GGA-PBEsol gives trigonal yttrium scandium gallium nitride YScGaN3 (space group #156) a cell volume (6 atoms) of 69.49 Å³. r2SCAN+rVV10 gives rock-salt SnTe (space group Fm-3m) a cell volume (8 atoms) of 253.8 Å³. GGA-PBE gives tetragonal barium tantalum nitride BaTaN2 (space group #129) a cell volume (Z = 2) of 138.9 Å³. mBEEF gives TaNb6 (space group I4/mmm) a cell volume of 244.9 Å³ and a number of formula units Z of 2.